Simulation summary

K2TlVSe4 (space group #121), 1.5 GPa by PBEsol+DMFT => largest paramagnetic-state d-shell local moment at long times 0.036 Bohr magnetons, maximum instantaneous local moment of a d shell 1.746 Bohr magnetons
CoPt4 (space group #139), -1.6% (001) biaxial strain by PBEsol+DMFT => largest paramagnetic-state d-shell local moment at long times 1.361 Bohr magnetons, maximum instantaneous local moment of a d shell 1.829 Bohr magnetons, mass enhancement factor 2.090
Ta3V2C5 (space group #166) by PBEsol+DMFT => largest paramagnetic-state d-shell local moment at long times 0.158 Bohr magnetons, maximum instantaneous local moment of a d shell 1.762 Bohr magnetons
Sr2TaNb4O9 (space group #123) by PBEsol+DMFT => largest paramagnetic-state d-shell local moment at long times 0.102 Bohr magnetons, maximum instantaneous local moment of a d shell 1.549 Bohr magnetons
ZrPd7As2 (space group #69) by PBEsol+DMFT => largest paramagnetic-state d-shell local moment at long times 0.028 Bohr magnetons, maximum instantaneous local moment of a d shell 0.760 Bohr magnetons
RuN3O3I (space group P63mc), on the lattice of RuN3O3Br by PBEsol+DMFT => largest paramagnetic-state d-shell local moment at long times 0.000 Bohr magnetons, maximum instantaneous local moment of a d shell 1.619 Bohr magnetons
Ni2AuZn (space group #123) by PBEsol+DMFT => largest paramagnetic-state d-shell local moment at long times 0.244 Bohr magnetons, maximum instantaneous local moment of a d shell 0.975 Bohr magnetons, mass enhancement factor 2.012
Sn2TiS3Te3 (space group #156) by PBEsol+DMFT => largest paramagnetic-state d-shell local moment at long times 0.116 Bohr magnetons, maximum instantaneous local moment of a d shell 1.481 Bohr magnetons, mass enhancement factor 1.046
Mo2Si (space group I4/mcm) by PBEsol+DMFT => largest paramagnetic-state d-shell local moment at long times 0.106 Bohr magnetons, maximum instantaneous local moment of a d shell 1.764 Bohr magnetons, mass enhancement factor 1.121
VZrPt2S8 (space group #156) by PBEsol+DMFT => largest paramagnetic-state d-shell local moment at long times 1.103 Bohr magnetons, maximum instantaneous local moment of a d shell 1.985 Bohr magnetons, mass enhancement factor 1.901
Ti2WAl2 (space group #12) by PBEsol+DMFT => largest paramagnetic-state d-shell local moment at long times 0.143 Bohr magnetons, maximum instantaneous local moment of a d shell 1.634 Bohr magnetons, mass enhancement factor 1.145
Ba2CuO3 (space group #71) by PBEsol+DMFT => largest paramagnetic-state d-shell local moment at long times 0.041 Bohr magnetons, maximum instantaneous local moment of a d shell 0.683 Bohr magnetons, mass enhancement factor 1.181
CaRhN (space group #123) by PBEsol+DMFT => largest paramagnetic-state d-shell local moment at long times 0.085 Bohr magnetons, maximum instantaneous local moment of a d shell 1.229 Bohr magnetons, mass enhancement factor 1.117
CuAlF6 (space group #147) by PBEsol+DMFT => largest paramagnetic-state d-shell local moment at long times 1.797 Bohr magnetons, maximum instantaneous local moment of a d shell 1.845 Bohr magnetons
Ir3NiCu2 (space group #99) by PBEsol+DMFT => largest paramagnetic-state d-shell local moment at long times 0.123 Bohr magnetons, maximum instantaneous local moment of a d shell 1.065 Bohr magnetons, mass enhancement factor 1.107
B2 RuAl (space group Pm-3m) by PBEsol+DMFT => largest paramagnetic-state d-shell local moment at long times 0.123 Bohr magnetons, maximum instantaneous local moment of a d shell 1.409 Bohr magnetons, mass enhancement factor 1.201
Ti2PS2 (space group #166), 2D sheet, 1 ML by PBEsol+DMFT => largest paramagnetic-state d-shell local moment at long times 0.076 Bohr magnetons, maximum instantaneous local moment of a d shell 1.529 Bohr magnetons, mass enhancement factor 1.132
WPd2 (space group #139), Mo on the W site, doped with 20% molybdenum by PBEsol+DMFT => largest paramagnetic-state d-shell local moment at long times 0.133 Bohr magnetons, maximum instantaneous local moment of a d shell 1.785 Bohr magnetons